First-principles data

Formula	Space group	Functional	Result
monoclinic V15TaP64	C2	r2SCAN	volume of the conventional unit cell (Z = 2) 2654 Å³
Cr4AlGeC2	P-6m2	r2SCAN	volume of the conventional unit cell 87.61 Å³; number of formula units Z 1
Mg2Ni3Pt	P63/mmc	r2SCAN	volume of the conventional unit cell (24 atoms) 330.5 Å³
monoclinic HgZn5O6	C2/m	MACE-MPA-0 (machine-learned potential)	volume of the conventional unit cell 265.5 Å³; number of formula units Z 2
trigonal CaLiAsO4	P31c	r2SCAN	volume of the conventional unit cell 530.5 Å³; number of atoms in the cell 42
Ba3Ti2SnO9	Cmmm	rigid-ion Morse (force field)	volume of the conventional unit cell 396.6 Å³; number of atoms in the cell 30
tetragonal ZrHf3Si4Se2S2	I4mm	PET-OMAD-S (machine-learned potential)	volume of the conventional unit cell (24 atoms) 408.3 Å³
hexagonal Pd4GeSi	P-6m2	PET-MAD-S 1.6 (machine-learned potential)	volume of the conventional unit cell 86.89 Å³; number of formula units Z 1
monoclinic Pb6PoSe5	C2/m	r2SCAN+rVV10	volume of the conventional unit cell 723.6 Å³; number of formula units Z 2; volume per atom 30.15 Å³
orthorhombic Ti2AlTlS6	Pmm2	PBEsol	volume of the conventional unit cell (Z = 1) 240.7 Å³; volume per atom 24.07 Å³
monoclinic Co6SiGe3	Cm	PBEsol	volume of the conventional unit cell 242.4 Å³; number of formula units Z 2
monoclinic Hf2Te3Se	Cm	r2SCAN+D3(BJ)	volume of the conventional unit cell 355.5 Å³; number of formula units Z 2
rhombohedral Cd7S2Se2Te3	R3m	HSE06	volume of the conventional unit cell (hexagonal axes, Z = 3) 1283 Å³
V2AlC MAX phase	P63/mmc	r2SCAN	volume of the conventional unit cell (8 atoms) 94.62 Å³
ZrNiZnAl	P-3m1	PET-OMat-S (machine-learned potential)	volume of the conventional unit cell 127.0 Å³; number of formula units Z 2; volume per atom 15.87 Å³
MgHgS2	P3m1	r2SCAN	volume of the conventional unit cell 97.93 Å³; number of formula units Z 1
triclinic Fe4As4Te3Se	P1	PET-OMat-S (machine-learned potential)	volume of the conventional unit cell 211.8 Å³; number of formula units Z 1
rhombohedral H4GeNCl3	R3	rev-vdW-DF2	volume of the conventional unit cell (hexagonal axes) 459.5 Å³; number of formula units Z 3
SiGe	I-4m2	r2SCAN	volume of the conventional unit cell (4 atoms) 67.57 Å³
triclinic CuNbO5C	P1	r2SCAN+rVV10	volume of the conventional unit cell 1118 Å³; number of atoms in the cell 80
BaSr(TeO3)2	P21	r2SCAN+rVV10	volume of the conventional unit cell 357.8 Å³; number of atoms in the cell 20
monoclinic Zn2Cd2MgO5	C2	r2SCAN	volume of the conventional unit cell 270.6 Å³; number of atoms in the cell 20
trigonal Zn2HgCdSe4	P3m1	PET-OMAD-S (machine-learned potential)	volume of the conventional unit cell (8 atoms) 202.7 Å³
monoclinic AlZr4ScSi2N	C2/m	PBEsol	volume of the conventional unit cell 610.9 Å³; number of atoms in the cell 36; volume per atom 16.97 Å³